DFT-r2SCAN predicts that Li5H3 (P-3m1) has a width of the transparency window above the lowest plasmon of 2.28 eV, a bandwidth of hyperbolic dispersion of 1.13 eV, a CIELAB chroma C*ab of 35, a CIELAB L* of 81, an a* (redness/greenness) of 6 and a colour coordinate b* of 34. r2SCAN+rVV10 predicts that LiSrPo3 (C2221) has a width of the transparency window above the lowest plasmon of 0.00 eV, a bandwidth of hyperbolic dispersion of 1.77 eV, a CIELAB chroma C*ab of 19, a CIELAB L* of 86, an a* (redness/greenness) of -8 and a colour coordinate b* of 18. DFT-r2SCAN gives NaW2O6 (sodium tungsten oxide) (I4/mmm) a width of the transparency window above the lowest plasmon of 1.47 eV, a bandwidth of hyperbolic dispersion of 0.00 eV, a CIELAB chroma C*ab of 64, a CIELAB L* of 32, an a* (redness/greenness) of 64 and a colour coordinate b* of -2. r2SCAN+rVV10 predicts that Li3Cu4Se4 (lithium copper selenide) (C2/m) has a width of the transparency window above the lowest plasmon of 0.00 eV, a bandwidth of hyperbolic dispersion of 0.83 eV, a CIELAB chroma C*ab of 3, a CIELAB L* of 56, an a* (redness/greenness) of 0.00 and a colour coordinate b* of -3. DFT-r2SCAN gives SrBiI (I4/mmm) a width of the transparency window above the lowest plasmon of 0.05 eV, a bandwidth of hyperbolic dispersion of 2.11 eV, a CIELAB chroma C*ab of 54, a CIELAB L* of 80, an a* (redness/greenness) of 1 and a colour coordinate b* of 54. DFT-r2SCAN predicts that ZrCl2F (Cmcm) has a width of the transparency window above the lowest plasmon of 2.64 eV, a bandwidth of hyperbolic dispersion of 2.21 eV, a CIELAB chroma C*ab of 44, a CIELAB L* of 64, an a* (redness/greenness) of -10 and a colour coordinate b* of 43. DFT-r2SCAN predicts that OsO2 (P42/mnm) has a width of the transparency window above the lowest plasmon of 0.77 eV, a bandwidth of hyperbolic dispersion of 0.00 eV, a CIELAB chroma C*ab of 73, a CIELAB L* of 86, an a* (redness/greenness) of -12 and a colour coordinate b* of 72. DFT-r2SCAN predicts that ScTiN2 (R-3m) has a width of the transparency window above the lowest plasmon of 0.00 eV, a bandwidth of hyperbolic dispersion of 0.00 eV, a CIELAB chroma C*ab of 5, a CIELAB L* of 51, an a* (redness/greenness) of 5 and a colour coordinate b* of 1. r2SCAN+rVV10 gives BaPtSb (barium platinum antimonide) (P-6m2) a width of the transparency window above the lowest plasmon of 0.00 eV, a bandwidth of hyperbolic dispersion of 0.32 eV, a CIELAB chroma C*ab of 15, a CIELAB L* of 76, an a* (redness/greenness) of -3 and a colour coordinate b* of 15. r2SCAN+rVV10 gives CsLuI3 (cesium lutetium iodide) (P63/mmc) a width of the transparency window above the lowest plasmon of 3.12 eV, a bandwidth of hyperbolic dispersion of 0.74 eV, a CIELAB chroma C*ab of 5, a CIELAB L* of 36, an a* (redness/greenness) of -4 and a colour coordinate b* of -3. r2SCAN+rVV10 gives CaPoI (P4/nmm) a width of the transparency window above the lowest plasmon of 0.18 eV, a bandwidth of hyperbolic dispersion of 2.06 eV, a CIELAB chroma C*ab of 51, a CIELAB L* of 75, an a* (redness/greenness) of 6 and a colour coordinate b* of 51. DFT-r2SCAN predicts that Ta4N5 (tantalum nitride) (I4/m) has a width of the transparency window above the lowest plasmon of 0.00 eV, a CIELAB L* of 85 and a minimum plasma energy over polarizations of 2.97 eV.